Computed values

- Cu2ZnGeTe4 in I-4: DFT-HSE06 computed band gap 0.55 eV
- CePt3Al5 in Pnma, orthorhombic: DFT-r2SCAN Pt–Al nearest-neighbor distance 2.47 Å, Ce–Al nearest-neighbor distance 3.22 Å
- CsC4N3 in P-1, triclinic: DFT-r2SCAN (remark: doubtful) directional harmonic mean hole mass ⟨1/m_h*⟩⁻¹ 3.764 m₀
- PbZrO3 in R-3: DFT-PBEsol (remark: doubtful) κ_ph ∥ c at room temperature 1.054 W/mK; vs lab value: PbZrO3 (Pbam): thermal conductivity = 0.0136 W/(cm K) (ceramic, 345.2 K, 74.5% dense, measured in vacuum)